hexagonal perovskite Ba₈CoNb₆O₂₄ by r²SCAN+U -> closest Nb–O contact distance 1.84 Å, closest Co–O contact distance 2.14 Å, closest Ba–O contact distance 2.72 Å
Cr₄Te₈V (No. 164) by r²SCAN+rVV10 -> closest Cr–Te contact distance 2.71 Å, closest V–Te contact distance 2.76 Å
Mg4HgS5 (R3m) by r2SCAN meta-GGA -> closest Mg–S contact distance 2.45 Å, closest Hg–S contact distance 2.54 Å
Ga₃InSr (No. 63) by r2SCAN meta-GGA -> closest Ga–Ga contact distance 2.46 Å, closest In–Ga contact distance 2.66 Å, closest Sr–Ga contact distance 3.36 Å